Task: estimate the r2SCAN+rVV10 result for C$_{10}$H$_{14}$N$_{2}$O$_{3}$ [P$\bar{1}$].
Answer: mean Bader effective charge Q$_{B}$ of C 0.16 e, mean Bader effective charge Q$_{B}$ of H 0.12 e, mean Bader effective charge Q$_{B}$ of O -0.79 e and mean Bader effective charge Q$_{B}$ of N -0.43 e

Q: What does r2SCAN+rVV10 with HSE06 band edges give for Pm-3m ErMg(100) on Aea2 Si2CN4(100) (remark: this method failed a lab check: a barrier's change between two metals on one substrate; 4f levels left out)?
A: The Schottky barrier height for electrons is 2.24 eV and the Schottky barrier height for holes is 3.53 eV.

Q: What does r2SCAN+U give for MnSrTeO$_{6}$ [P312] (temperature: 300 K)?
A: The upper cut-off frequency enclosing 50% of the integrated spectral thermal conductivity κ(ω) for 100 nm grains is 90 1/cm and the upper cut-off frequency enclosing 90% of the integrated spectral thermal conductivity κ(ω) for 100 nm grains is 304 1/cm.

Task: estimate the r²SCAN result for Ni2IrZn [Cmmm].
Answer: ρλ figure of merit along the worst transport axis 11.8 ×10⁻¹⁶ Ω m²

Q: What does DD-r2SCANH give for IrNaSe$_{2}$ [R$\bar{3}$m]?
A: The calculated energy band gap is 1.55 eV.

Q: What does r2SCAN shifted to the HSE06 gap give for HfNaCsO$_{3}$ [Cmcm]?
A: The static refractive index n(0) is 1.80, the high-frequency dielectric constant is 3.23, the refractive index at 589 nm is 1.82, the Δn (long-wavelength limit) is 0.071, the Δn at 589 nm is 0.075 and the Abbe no. is 45.

Q: What does HSE06 give for CrH$_{2}$P$_{3}$O$_{10}$ [P2$_{1}$/c]?
A: The calculated energy band gap is 5.24 eV.

Q: What does r²SCAN give for a pair made of carbon replacing oxygen and molybdenum replacing indium in bixbyite diindium trioxide (remark: C_O–Mo_In(+6) has rearranged away from the named sites; C_O–Mo_In(+6) may not be converged; the host may rearrange around C_O–Mo_In(+6); the host may rearrange around C_O(+4); a level of C_O–Mo_In may be missing)?
A: The pair binding energy ($\mathrm{C_{O}}^{4+}$ + $\mathrm{Mo_{In}}^{2+}$ -> ($\mathrm{C_{O}}$-$\mathrm{Mo_{In}}$)$^{6+}$, > 0 is attractive) is -2.61 eV.

Task: estimate the r²SCAN result for AuIrLa$_{2}$ [P2$_{1}$/m].
Answer: stiffness coefficient c$_{11}$ 86.5 GPa, stiffness coefficient c$_{12}$ 63.3 GPa, stiffness coefficient c$_{13}$ 51.9 GPa, stiffness coefficient c$_{22}$ 117 GPa, stiffness coefficient c$_{23}$ 76.6 GPa and stiffness coefficient c$_{33}$ 101 GPa

Task: estimate the r²SCAN result for Sn$_{2}$CuNi$_{8}$Ag [P3m1].
Answer: ρ 9.678 g/cm3, average nearest-neighbour interatomic distance 2.503 Å, length of lattice vector a 4.139 Å, lattice parameter c 10.16 Å and average Ag-site bond length (8 nearest neighbors) 2.527 Å

Q: What does r2SCAN+rVV10 give for amorphous Si$_{0.533}$N$_{0.467}$:H (25 at.% H, mass density 2.355 g cm⁻³) (remark: a learned potential made the glass)?
A: The clamped-ion relative permittivity is 4.73 and the static dielectric constant (electronic + ionic) is 8.03.

Task: estimate the r²SCAN result for In$_{2}$Y [Cmmm].
Answer: closest In–In contact distance 3.12 Å and distance between the nearest yttrium and indium atoms 3.18 Å